According to r²SCAN+rVV10, C4H6NO5Rh in P21/c has a me* (DOS) of 24 m₀, an effective conduction band density of states (300 K) of 2.9e+21 per cm³, a spacing of the two lowest CBs of 0.00 eV, a hole effective mass of 4.4 m₀, a density of states effective mass of holes of 12 m₀ and an effective density of states in the valence band at 300 K of 1e+21 per cm³.

At the r²SCAN+rVV10 level, Cs3KAg2As2 in Pm shows a me* (DOS) of 0.65 m₀, an effective conduction band density of states (300 K) of 1.3e+19 per cm³, a spacing of the two lowest CBs of 0.37 eV, a hole effective mass of 2.4 m₀, a density of states effective mass of holes of 2.4 m₀ and an effective density of states in the valence band at 300 K of 9.4e+19 per cm³.

At the r²SCAN+U level, VZnO3 in P-1 shows a me* (DOS) of 3.4 m₀, an effective conduction band density of states (300 K) of 1.6e+20 per cm³, a spacing of the two lowest conduction bands in the spin channel of the CBM of 0.20 eV, an energy of the opposite-spin conduction band minimum above the CBM of 0.71 eV, a hole effective mass of 7.3 m₀ and a density of states effective mass of holes of 9.3 m₀.

According to r2SCAN meta-GGA, TaGdRa2O6 in Fm-3m has a me* (DOS) of 2.9 m₀, an effective conduction band density of states (300 K) of 1.2e+20 per cm³, a spacing of the two lowest conduction bands in the spin channel of the CBM of 0.00 eV, an energy of the opposite-spin conduction band minimum above the CBM of 0.21 eV, a hole effective mass of 1.4 m₀ and a density of states effective mass of holes of 3.2 m₀.

At the r²SCAN+U level, CoBa2O4 in Pnma shows a me* (DOS) of 16 m₀, an effective conduction band density of states (300 K) of 1.6e+21 per cm³, a spacing of the two lowest conduction bands in the spin channel of the CBM of 0.00 eV, a hole effective mass of 15 m₀, a density of states effective mass of holes of 8.6 m₀ and an effective density of states in the valence band at 300 K of 6.3e+20 per cm³.

At the r2SCAN meta-GGA level, berthierite (FeSb2S4) in Pnma shows a me* (DOS) of 2.2 m₀, an effective conduction band density of states (300 K) of 8.4e+19 per cm³, a spacing of the two lowest conduction bands in the spin channel of the CBM of 0.00 eV, a hole effective mass of 21 m₀, a density of states effective mass of holes of 14 m₀ and an effective density of states in the valence band at 300 K of 1.4e+21 per cm³.

At the r2SCAN meta-GGA level, TaInO4 in C2/m shows a me* (DOS) of 0.71 m₀, an effective conduction band density of states (300 K) of 1.5e+19 per cm³, a spacing of the two lowest CBs of 0.46 eV, a hole effective mass of 3.6 m₀, a density of states effective mass of holes of 6.5 m₀ and an effective density of states in the valence band at 300 K of 4.1e+20 per cm³.

According to r²SCAN+rVV10, SnSmTlBr6 in P312 has a me* (DOS) of 7.5 m₀, an effective conduction band density of states (300 K) of 5.1e+20 per cm³, a spacing of the two lowest CBs of 0.01 eV, a hole effective mass of 2.1 m₀, a density of states effective mass of holes of 2.1 m₀ and an effective density of states in the valence band at 300 K of 7.6e+19 per cm³.

According to r2SCAN meta-GGA, stillwellite-type CaBPO5 has a me* (DOS) of 0.53 m₀, an effective conduction band density of states (300 K) of 9.7e+18 per cm³, a spacing of the two lowest CBs of 0.80 eV, a hole effective mass of 1.5 m₀, a density of states effective mass of holes of 3.1 m₀ and an effective density of states in the valence band at 300 K of 1.4e+20 per cm³.

According to r²SCAN+rVV10, C9H7IN2O in P-1 has a me* (DOS) of 6.9 m₀, an effective conduction band density of states (300 K) of 4.6e+20 per cm³, a spacing of the two lowest CBs of 0.10 eV, a hole effective mass of 8.0 m₀, a density of states effective mass of holes of 7.5 m₀ and an effective density of states in the valence band at 300 K of 5.2e+20 per cm³.

At the r2SCAN meta-GGA level, NpYb2O6 in P42/mnm shows a me* (DOS) of 24 m₀, an effective conduction band density of states (300 K) of 3e+21 per cm³, a spacing of the two lowest conduction bands in the spin channel of the CBM of 0.00 eV, a density of states effective mass of holes of 29 m₀, an effective density of states in the valence band at 300 K of 4e+21 per cm³ and a ΔE to next VB (same spin) of 0.00 eV.

At the r²SCAN+U level, Fe2Mg3O7 in Cmc21 shows a me* (DOS) of 9.7 m₀, an effective conduction band density of states (300 K) of 7.6e+20 per cm³, a spacing of the two lowest conduction bands in the spin channel of the CBM of 0.00 eV, a hole effective mass of 2.8 m₀, a density of states effective mass of holes of 3.2 m₀ and an effective density of states in the valence band at 300 K of 1.4e+20 per cm³.

According to r²SCAN+rVV10, Sr3As2 in Pnma has a me* (DOS) of 0.26 m₀, an effective conduction band density of states (300 K) of 3.3e+18 per cm³, a spacing of the two lowest CBs of 0.05 eV, a hole effective mass of 0.98 m₀, a density of states effective mass of holes of 1.3 m₀ and an effective density of states in the valence band at 300 K of 3.8e+19 per cm³.

According to r²SCAN+rVV10, Rb4AgCl6 in P4/mnc has a me* (DOS) of 6.8 m₀, an effective conduction band density of states (300 K) of 4.5e+20 per cm³, a spacing of the two lowest conduction bands in the spin channel of the CBM of 4.27 eV, a hole effective mass of 3.9 m₀, a density of states effective mass of holes of 6.9 m₀ and an effective density of states in the valence band at 300 K of 4.6e+20 per cm³.

At the r2SCAN meta-GGA level, HfAgKS3 in P21/m shows a me* (DOS) of 1.4 m₀, an effective conduction band density of states (300 K) of 4.3e+19 per cm³, a spacing of the two lowest CBs of 0.30 eV, a hole effective mass of 1.1 m₀, a density of states effective mass of holes of 2.1 m₀ and an effective density of states in the valence band at 300 K of 7.4e+19 per cm³.

At the r2SCAN meta-GGA level, GeSe in R3m shows a me* (DOS) of 0.59 m₀, an effective conduction band density of states (300 K) of 1.1e+19 per cm³, a spacing of the two lowest CBs of 0.81 eV, a hole effective mass of 0.30 m₀, a density of states effective mass of holes of 1.9 m₀ and an effective density of states in the valence band at 300 K of 6.7e+19 per cm³.

At the r2SCAN meta-GGA level, YPb2SbO6 in C2/m shows a me* (DOS) of 0.41 m₀, an effective conduction band density of states (300 K) of 6.5e+18 per cm³, a spacing of the two lowest CBs of 1.24 eV, a hole effective mass of 1.5 m₀, a density of states effective mass of holes of 2.5 m₀ and an effective density of states in the valence band at 300 K of 9.7e+19 per cm³.

According to r2SCAN meta-GGA, Gd5O10Te2Cl3 in C2/m has a me* (DOS) of 3.7 m₀, an effective conduction band density of states (300 K) of 1.8e+20 per cm³, a spacing of the two lowest conduction bands in the spin channel of the CBM of 0.04 eV, a hole effective mass of 2.4 m₀, a density of states effective mass of holes of 5.2 m₀ and an effective density of states in the valence band at 300 K of 3e+20 per cm³.

According to r²SCAN+rVV10, C22H14N4O4 in P-1 has a me* (DOS) of 7.4 m₀, an effective conduction band density of states (300 K) of 5e+20 per cm³, a spacing of the two lowest CBs of 0.00 eV, a hole effective mass of 3.9 m₀, a density of states effective mass of holes of 5.0 m₀ and an effective density of states in the valence band at 300 K of 2.8e+20 per cm³.

According to r2SCAN meta-GGA, SnMg2S4 in P4122 has a me* (DOS) of 0.99 m₀, an effective conduction band density of states (300 K) of 2.5e+19 per cm³, a spacing of the two lowest CBs of 0.00 eV, a hole effective mass of 1.6 m₀, a density of states effective mass of holes of 5.0 m₀ and an effective density of states in the valence band at 300 K of 2.8e+20 per cm³.

According to r²SCAN+rVV10, C9H4S4 in C2/c has a me* (DOS) of 4.6 m₀, an effective conduction band density of states (300 K) of 2.5e+20 per cm³, a spacing of the two lowest CBs of 0.00 eV, a hole effective mass of 17 m₀, a density of states effective mass of holes of 10 m₀ and an effective density of states in the valence band at 300 K of 8e+20 per cm³.

According to r2SCAN meta-GGA, SnRh3Na3O8 in R-3m has a me* (DOS) of 2.0 m₀, an effective conduction band density of states (300 K) of 6.9e+19 per cm³, a spacing of the two lowest CBs of 0.30 eV, a hole effective mass of 3.1 m₀, a density of states effective mass of holes of 6.4 m₀ and an effective density of states in the valence band at 300 K of 4.1e+20 per cm³.

According to r2SCAN meta-GGA, PdAgF6 in P-1 has a me* (DOS) of 6.8 m₀, an effective conduction band density of states (300 K) of 4.4e+20 per cm³, a spacing of the two lowest conduction bands in the spin channel of the CBM of 0.03 eV, an energy of the opposite-spin conduction band minimum above the CBM of 1.27 eV, a hole effective mass of 9.4 m₀ and a density of states effective mass of holes of 6.0 m₀.

At the r²SCAN+rVV10 level, CdCsBr2F in P4/mmm shows a me* (DOS) of 0.29 m₀, an effective conduction band density of states (300 K) of 3.9e+18 per cm³, a spacing of the two lowest CBs of 3.38 eV, a hole effective mass of 0.68 m₀, a density of states effective mass of holes of 1.5 m₀ and an effective density of states in the valence band at 300 K of 4.5e+19 per cm³.